With r2SCAN+rVV10 with HSE06 band edges, we obtain for the orthorhombic PdGe(101)/hexagonal LaSeF(10-12) interface, fit 2 (remark: this method failed a lab check: a barrier's change between two metals on one substrate) an electron barrier of 0.717 eV and a hole barrier of 1.73 eV.
With r2SCAN with HSE06 band edges, we obtain for the MoSi2/GaSb(110) interface (remark: this method failed a lab check: a barrier's change between two contacts on one III–V crystal; this method failed a lab check: a barrier's change between two nitrides or other such compounds on Si or Ge) an electron barrier of 0.285 eV and a hole barrier of 0.252 eV.
With r2SCAN with hybrid band edges, we obtain for the a-Sn0.7Ta0.3O2.15–GaN interface (remark: a learned potential made the glass; this method failed a lab check: barrier for electrons) an electron barrier of -0.328 eV.
Calculations on PdGe on AlGaN2(000-1) with r2SCAN with HSE06 band edges (remark: this method failed its lab check) yield an electron barrier of 2.66 eV and a hole barrier of 1.53 eV.
With r2SCAN+rVV10 with HSE06 band edges, we obtain for the 3C-Ag(110)/2H delafossite AgAlO2(10-10) interface (remark: this method failed a lab check: a barrier's change between two metals on one substrate) an electron barrier of 0.886 eV and a hole barrier of 1.99 eV.
With r2SCAN+rVV10 with HSE06 band edges, we obtain for the body-centered cubic Ta(110)/cubic MgSe(100) interface (remark: this method failed a lab check: a barrier's change between two metals on one substrate) an electron barrier of -0.213 eV and a hole barrier of 2.75 eV.
Calculations on a film of Ni(111) on BiOCl(001) (matlockite structure) with r2SCAN+rVV10 with HSE06 band edges yield an electron barrier of -0.0720 eV.
With r2SCAN+rVV10 with HSE06 band edges, we obtain for the orthorhombic Nb2B3(010)/tetragonal ZnF2(110) interface (remark: this method failed a lab check: a barrier's change between two metals on one substrate) an electron barrier of 0.885 eV and a hole barrier of 5.27 eV.
With r2SCAN+rVV10 with HSE06 band edges, we obtain for monolayer InSe/Au(110) (remark: this method failed a lab check: a barrier's change between two contacts, against spectra) an electron barrier of 0.304 eV and a hole barrier of 2.108 eV.
Calculations on the LaCu2/AlGaN2(000-1) interface with r2SCAN with HSE06 band edges (remark: this method failed its lab check) yield an electron barrier of 2.27 eV and a hole barrier of 1.91 eV.
Calculations on the MAX-phase Ti2GaN(10-10)/rhombohedral BaSiF6(11-20) interface with r2SCAN+rVV10 with HSE06 band edges (remark: this method failed a lab check: a barrier's change between two metals on one substrate) yield an electron barrier of 3.02 eV and a hole barrier of 7.30 eV.
Calculations on the orthorhombic ScGe2(010)/zircon-type TaBO4(110) interface with r2SCAN+rVV10 with HSE06 band edges (remark: this method failed a lab check: a barrier's change between two metals on one substrate) yield an electron barrier of 0.789 eV and a hole barrier of 4.50 eV.